Simulation summary

compound, symmetry, method, mean plasma frequency [eV]
C15 HfV₂, "Fd-3m, #227", "r2SCAN, from the Fermi surface", 3.36
A15 Zr3Au, Pm-3n, "r2SCAN, from the Fermi surface", 3.65
Sr3Si2N2, P21/m, "r2SCAN, from the Fermi surface", 2.22
KZnSn, "P6₃/mmc, #194", "r2SCAN+rVV10, from the Fermi surface", 3.98
ScZr₃Cd₄, "I4/mmm, #139", "r2SCAN, from the Fermi surface", 1.83
MgHfSb, I4/mmm, "r2SCAN, from the Fermi surface", 4.51
NaNb₂PTe₂, "P-3m1, #164", "PBE, from the Fermi surface", 1.66
Ni₇P₄, "P-43m, #215", "PBEsol, from the Fermi surface", 4.80
Sr₃Hg₂, "P4/mbm, #127", "r2SCAN+rVV10, from the Fermi surface", 2.90
CoCuBe₂, "P4/mmm, #123", "r2SCAN, from the Fermi surface", 5.78
YAlSi, "Cmcm, #63", "r2SCAN, from the Fermi surface", 4.30
Sc₃Ni₁₅Rh₅P₆, "R3m, #160", "r2SCAN, from the Fermi surface", 1.68
Sc2W2AlC2N, R-3m, "r2SCAN, from the Fermi surface", 1.27
AuZn₂, "Cmcm, #63", "r2SCAN, from the Fermi surface", 8.33
AcCuSb2, P4/nmm, "r2SCAN+rVV10, from the Fermi surface", 4.91
In10Pb3Te3, I4/mmm, "r2SCAN+rVV10, from the Fermi surface", 4.97
lanthanum diiodide (LaI₂), "I4/mmm, #139", "r2SCAN+rVV10, from the Fermi surface", 2.46
Nb₂V₃Ga, "Cm, #8", "r2SCAN, from the Fermi surface", 1.83